Simulation summary

- Pt: MACE-MPA-0 (machine-learned potential) volume of the conventional unit cell (4 atoms) 62.88 Å³
- InAl4AsSb4 (R3m): hybrid DFT (HSE06) volume of the conventional unit cell (hexagonal axes, 30 atoms) 874.1 Å³, volume per atom 29.14 Å³
- ordered MoSe1.5Te0.5 (P3m1): PET-OMAD-S+D3(BJ) (machine-learned potential) volume of the conventional unit cell (12 atoms) 235.6 Å³
- BaTeBr (Immm): hybrid DFT (HSE06) volume of the conventional unit cell (Z = 4) 480.3 Å³, volume per atom 40.03 Å³